{"compound": "LaAgTeS", "space_group": "R-3m", "system": "(0001) surface, ending in Ag over Te, from the bulk band edges", "method": "r2SCAN+rVV10", "surface ionization potential [eV]": 5.45}
{"compound": "VS5", "space_group": "C2/c", "method": "r2SCAN+rVV10", "maximum local moment m_max [Bohr magnetons]": 1.04, "magnetization [T]": 0.00, "magnitude of the spin polarisation of the Fermi-level density of states [%]": 0.00, "energy gain of the FM state over the most stable alternative spin configuration [meV per magnetic atom]": -13}
{"compound": "Sc4Ti3O12", "space_group": "P1", "method": "r2SCAN shifted to the HSE06 gap", "lowest photon energy with direct absorption coefficient α_dir ≥ 1 μm⁻¹ [eV]": 4.71, "calculated offset of the absorption onset above the band gap [eV]": 0.15, "lowest photon energy with direct absorption coefficient α_dir ≥ 10 μm⁻¹ [eV]": 4.85, "direct-transition absorption coefficient α(589 nm) [per μm]": 0.00, "photovoltaic efficiency limit of a 0.5 μm film from direct optical transitions [%]": 0.0}
{"compound": "MgCuZn", "space_group": "Imma", "system": "(013) surface", "method": "r²SCAN", "surface energy σ [J m⁻²]": 1.37}